## Ti3B in P21/m, #11
r2SCAN results
density: 4.58 g/cm³
energy above competing phases: 14 meV/atom
cohesive energy: 5.49 eV/atom
states at Fermi level: 0.64 per eV per atom

## AlFe4Si3 in R3, #146
r2SCAN results
density: 6.11 g/cm³
energy above competing phases: 39 meV/atom
cohesive energy: 4.79 eV/atom
states at Fermi level: 0.58 per eV per atom

## amorphous TaTiGeOx (Ta:Ti:Ge = 46:38:16)
r2SCAN+rVV10 results
remark: a learned potential made the glass
density: 5.756 g/cm³
Young's modulus: 91.755 GPa
mean coordination of the cations: 5.397
mean bond length: 1.923 Å
formation energy: -2.910 eV/atom

## BiGaO in R-3m, #166
r2SCAN results
density: 8.895 g/cm³
mean distance to the nearest neighbour: 2.411 Å
lattice constant a: 3.366 Å
lattice constant c: 33.64 Å
mean distance from the Ga site to its 4 nearest neighbours: 2.045 Å

## Ru12Er2Sr3O36 in Pm, #6
r2SCAN results
density: 6.14 g/cm³
energy above competing phases: 108 meV/atom

## Cs2SiP2 in Ibam, #72
r2SCAN results
density: 3.53 g/cm³
energy above competing phases: -119 meV/atom
cohesive energy: 3.18 eV/atom

## IrRbAgKH6 in F-43m, #216
r2SCAN results
density: 5.208 g/cm³
mean distance to the nearest neighbour: 1.983 Å
lattice constant a: 8.190 Å
mean distance from the Ag site to its 12 nearest neighbours: 2.923 Å

## amorphous As–Sb–Te–Se (5 at.% As, 25 at.% Sb, 45 at.% Te and 25 at.% Se)
r2SCAN+rVV10 results
remark: a learned potential made the glass
density: 5.52 g/cm³

## ordered Ge0.25Si0.75 in C2221, #20
r2SCAN results
density: 3.14 g/cm³
energy above competing phases: 6 meV/atom
cohesive energy: 4.47 eV/atom

## Zr2NiAs2 in P63/mmc
r2SCAN results
density: 7.42 g/cm³
energy above competing phases: -34 meV/atom
cohesive energy: 5.49 eV/atom
states at Fermi level: 0.16 per eV per atom

## CdZnSn2GeTe3Se2 in P3m1
r2SCAN results
density: 5.80 g/cm³
energy above competing phases: 51 meV/atom
cohesive energy: 2.87 eV/atom

## Sn29Si5 in F-43m, #216
r2SCAN results
density: 4.67 g/cm³
cohesive energy: 3.37 eV/atom

## amorphous ZrAlTiSiOx (Zr:Al:Ti:Si = 35:27:21:17)
r2SCAN+rVV10 results
remark: a learned potential made the glass
density: 4.007 g/cm³
Young's modulus: 117.351 GPa
mean coordination of the cations: 5.259
mean bond length: 1.943 Å
formation energy: -3.327 eV/atom

## amorphous Hf68Al32 oxide
r2SCAN+rVV10 results
remark: a learned potential made the glass
density: 7.919 g/cm³
Young's modulus: 158.887 GPa
mean coordination of the cations: 5.910
mean bond length: 2.033 Å
formation energy: -3.586 eV/atom

## Pt4Ba3As4 in Immm, #71
r2SCAN results
density: 9.42 g/cm³
energy above competing phases: 55 meV/atom
cohesive energy: 4.65 eV/atom
states at Fermi level: 0.36 per eV per atom

## Cu3SbSe4 in Pmn21
r2SCANh results
density: 5.79 g/cm³
energy above competing phases: 8 meV/atom
expt.: Cu3SbSe4 (sphalerite): density = 6 g/cm³ (experimental)

## ScNbRu2 in Fm-3m
r2SCAN results
density: 8.87 g/cm³
energy above competing phases: -45 meV/atom
cohesive energy: 6.36 eV/atom
states at Fermi level: 0.13 per eV per atom

## In3Al2Sb5 in Imm2
r2SCAN results
density: 5.110 g/cm³
mean distance to the nearest neighbour: 2.724 Å
lattice constant a: 4.525 Å
lattice constant b: 22.61 Å
lattice constant c: 6.399 Å
mean distance from the Sb site to its 4 nearest neighbours: 2.772 Å

## TaNF2 in P-421m, #113
r2SCAN+rVV10 results
density: 8.01 g/cm³
energy above competing phases: 72 meV/atom
cohesive energy: 6.27 eV/atom

## Li2TiB4 in R-3m
r2SCAN results
density: 2.40 g/cm³
energy above competing phases: 2 meV/atom
cohesive energy: 5.27 eV/atom
states at Fermi level: 0.07 per eV per atom

## CdCO2I2 in P21/c
r2SCAN+rVV10 results
density: 4.37 g/cm³
energy above competing phases: 26 meV/atom
cohesive energy: 3.96 eV/atom

## Ti3YN4 in Pm-3m, #221
r2SCAN+rVV10 results
density: 5.58 g/cm³
energy above competing phases: 253 meV/atom
cohesive energy: 6.56 eV/atom
states at Fermi level: 0.43 per eV per atom

## Ag4CrIr3S8O32 in P-1, #2
r2SCANh results
density: 5.05 g/cm³
energy above competing phases: 0 meV/atom

## Be2Hg16GdLiSe20 in P-4, #81
HSEsol results
density: 7.69 g/cm³
energy above competing phases: 48 meV/atom